Au1 Fe4 Zr1 (space group F-43m)
functional: r²SCAN
E above hull: 69 meV/atom
crystal binding energy relative to isolated atoms: 4.78 eV atom⁻¹
electronic density of states at the Fermi level N(E_F): 0.35 per eV per atom
unrenormalised electronic heat capacity coefficient: 4.92 mJ/(mol K²)
crystal density: 10 g cm⁻³
formation enthalpy with spin-orbit coupling: -0.162 eV atom⁻¹

Cs2 F12 Mo1 V3 (space group R-3m)
functional: r2SCAN+U
E above hull: 0.0 meV/atom
electronic density of states at the Fermi level N(E_F): 0.11 per eV per atom
unrenormalised electronic heat capacity coefficient: 4.7 mJ/(mol K²)
crystal density: 4.11 g cm⁻³

In1 Mg4 Ni1 (space group Immm)
functional: r²SCAN
E above hull: 0.0 meV/atom
crystal binding energy relative to isolated atoms: 2.45 eV atom⁻¹
electronic density of states at the Fermi level N(E_F): 0.29 per eV per atom
unrenormalised electronic heat capacity coefficient: 4.08 mJ/(mol K²)
crystal density: 3.72 g cm⁻³

Eu(OH)2·H2O (space group P21/m)
functional: r²SCAN
E above hull: 14 meV/atom
crystal binding energy relative to isolated atoms: 4.10 eV atom⁻¹
electronic density of states at the Fermi level N(E_F): 0.11 per eV per atom
unrenormalised electronic heat capacity coefficient: 2.00 mJ/(mol K²)
crystal density: 4.54 g cm⁻³
experimental value: Eu(OH)2(H2O) (phase not stated): density 4.67 g/cm³

Al4 Au1 Y5 (space group P4/mmm)
functional: r²SCAN
E above hull: 53 meV/atom
crystal binding energy relative to isolated atoms: 4.36 eV atom⁻¹
electronic density of states at the Fermi level N(E_F): 0.49 per eV per atom
unrenormalised electronic heat capacity coefficient: 11.5 mJ/(mol K²)
crystal density: 5.32 g cm⁻³
formation enthalpy with spin-orbit coupling: -0.531 eV atom⁻¹

Ni1 O6 Ru1 Sr2 (space group I4/m)
functional: r2SCAN+U
E above hull: 8 meV/atom
electronic density of states at the Fermi level N(E_F): 0.48 per eV per atom
unrenormalised electronic heat capacity coefficient: 11.4 mJ/(mol K²)
crystal density: 5.96 g cm⁻³

Nb5Ge2Sb (space group I4/mcm)
functional: r²SCAN
E above hull: 28 meV/atom
crystal binding energy relative to isolated atoms: 5.77 eV atom⁻¹
electronic density of states at the Fermi level N(E_F): 0.52 per eV per atom
unrenormalised electronic heat capacity coefficient: 9.76 mJ/(mol K²)
crystal density: 8.63 g cm⁻³
formation enthalpy with spin-orbit coupling: -0.465 eV atom⁻¹

Ba1 Mg6 Tl2 (space group P4/mmm)
functional: r²SCAN
E above hull: 11 meV/atom
crystal binding energy relative to isolated atoms: 2.01 eV atom⁻¹
electronic density of states at the Fermi level N(E_F): 0.40 per eV per atom
unrenormalised electronic heat capacity coefficient: 8.37 mJ/(mol K²)
crystal density: 4.74 g cm⁻³
formation enthalpy with spin-orbit coupling: -0.215 eV atom⁻¹